Calculated properties

Compound & Space group & Method & νd & Difference in optical absorption threshold between polarizations [eV] & Independent-particle electronic dielectric constant & Theoretical maximum solar cell efficiency for a film 500 nm thick [%] & Absorption coefficient at 589 nm [per μm] \\
\hline
AlGa₃O₆ & P-1 & r²SCAN with independent particles and HSE06's gap & 49.7 & 0.71 & 3.30 & 0.0 & 0.00 \\